Computed values

Formula & Space group & Case & Theory & Remark & Result \\
\hline
LaCuGaAl & R3m & - & DFT-r2SCAN & - & ε2 at 0.5 eV excluding the intraband (Drude) term 47; ε2 at 0.75 eV excluding the intraband (Drude) term 26; ε2 at 1 eV excluding the intraband (Drude) term 18; ε2 at 1.25 eV excluding the intraband (Drude) term 16; ε2 at 1.5 eV excluding the intraband (Drude) term 12; ε2 at 2 eV excluding the intraband (Drude) term 15 \\
EuRh2 & Fd-3m & - & DFT-r2SCAN & - & volume scaling exponent of the magnetic moment 0.21; inverse volume compressibility 136 GPa \\
LiBa4Ga5Se12 & P-42_1c & - & B3LYP & - & calculated band-gap energy 2.95 eV \\
Cu7O4(TeO4)2(SO4)2 & P-1 & - & DFT-r2SCAN & - & total DOS at the Fermi energy calculated with SOC 0.19 per eV per atom \\
Al2(HPO3)3 (aluminum phosphite) & P6_3/m & T = 300 K & DFT-r2SCAN & - & a-axis κph within one 100 nm crystallite 1.8 W/(m K); b-axis κph within one 100 nm crystallite 1.8 W/(m K); intragranular κ_lat along the c axis (grain size 100 nm) 8.5 W/(m K) \\
V7Ga3 & C2/m & - & DFT-r2SCAN & - & volume scaling exponent of the magnetic moment 2.16; inverse volume compressibility 140 GPa \\
Ca4Au3Bi & R-3m & - & DFT-r2SCAN & - & incompressibility 42 GPa \\
Sc3Ga2Al4 & C2/m & - & DFT-r2SCAN & - & electric field gradient (EFG) Vzz at gallium nuclei 4.71 ×10²¹ V/m²; asymmetry parameter of the electric field gradient at Ga 0.08; Ga NQCC (absolute value) 19.5 MHz; highest ν_NQR(Ga) 9.74 MHz \\
Mg3Au4 & R-3 & - & DFT-r2SCAN & - & ε2 at 3 eV excluding the intraband (Drude) term 3.9; ε2 at 5 eV excluding the intraband (Drude) term 3.7 \\
GdIr2B2 & Fddd & - & DFT-r2SCAN & - & B NQCC (absolute value) 1.32 MHz; highest ν_NQR(B) 0.754 MHz \\
tetragonal Mn3Ge & - & - & DFT-r2SCAN & - & mass density 7.12 g cm⁻³; signed distance to the hull of all other phases (positive above) 7 meV atom⁻¹; cohesive energy 3.54 eV per atom \\
Cu2HgSiTe2Se2 & C2 & (110) surface & DFT-r2SCAN & - & surface energy per unit area 0.36 J/m2 \\
Pu(OH)2Br & P2_1/m & - & r2SCAN+U & - & number of 6d electrons per plutonium atom in filled states 1.2; VBM-referenced center of mass of the occupied Pu 6d partial DOS -4.53 eV; number of 5f electrons per plutonium atom in filled states 5.2; VBM-referenced center of mass of the occupied Pu 5f partial DOS -0.69 eV; number of 2p electrons per oxygen atom in filled states 4.9; VBM-referenced center of mass of the occupied O 2p partial DOS -4.71 eV \\
Cd2ZnO3 & Imm2 & native O interstitial (O_i) & r2SCAN with HSE06 band edges & - & charge-state transition level (+/0) referenced to the VBM 0.62 eV; donor ionization energy (+/0) 0.64 eV \\
V12Ni8GeSi3 & R-3m & - & DFT-r2SCAN & - & mass density 6.82 g cm⁻³; signed distance to the hull of all other phases (positive above) 83 meV atom⁻¹; cohesive energy 4.95 eV per atom; DOS at the Fermi level 0.58 per eV per atom \\
Nd2Zn6Ge3 & P-62m & - & r2SCAN+SOC & The undoped crystal's own electrons and holes change the coefficient by 10 μV/K or more up to 10²⁰ per cm³ at 300 K, up to 10²¹ at 600 K and up to 10²¹ at 900 K, and the second set's often at heavier doping and lower temperature too. Those values, of which some even have their sign reversed, hang on the overlap, and on giving electrons and holes the same relaxation time. r2SCAN can close a real gap & Seebeck coefficient S (undoped, DOS scattering, 300 K) -5 uV/K; Seebeck coefficient S (undoped, DOS scattering, 600 K) 3 uV/K; Seebeck coefficient S (undoped, DOS scattering, 900 K) 12 uV/K \\